AlB2P2As [I-4m2] | PET-OMAD-S (machine-learned potential) | cell volume V 179.3 Å³ | number of formula units Z 2 | volume per atom 14.95 Å³
CdAlZn4Ti6 [C2/m] | HSE06 (remark: doubtful) | cell volume V 389.7 Å³ | number of formula units Z 2
CuCl2 [P2_1/c] | PBE | cell volume V (Z = 2) 126.8 Å³ | volume per atom 21.13 Å³
W3VSi8 [P2/m] | PBEsol | cell volume V 158.7 Å³ | number of formula units Z 1
rock-salt LaTe [Fm-3m] | PET-MAD-S 1.6 (machine-learned potential) | cell volume V 268.4 Å³ | number of atoms in the cell 8
KLi2SbS4 [I-42m] | r²SCAN | cell volume V 384.2 Å³ | number of atoms in the cell 16
W2Ta3Si3 [Imm2] | PET-OMat-S (machine-learned potential) | cell volume V (Z = 2) 257.2 Å³ | volume per atom 16.08 Å³
La3Co2N6 [I4/mmm] | PET-OMat-S (machine-learned potential) | cell volume V (22 atoms) 293.8 Å³ | volume per atom 13.35 Å³
V4MnMgO12 [C2] | r2SCAN+U | cell volume V 495.4 Å³ | number of atoms in the cell 36
SnNa2I4 [Cmmm] | PET-OMat-S (machine-learned potential) | cell volume V 561.4 Å³ | number of formula units Z 2
NaGaCr2O8 [C2/m] | SevenNet-l3i5 (machine-learned potential) | cell volume V 338.1 Å³ | number of formula units Z 2
Au2Cu [I4/mmm] | r²SCAN | cell volume V (6 atoms) 93.42 Å³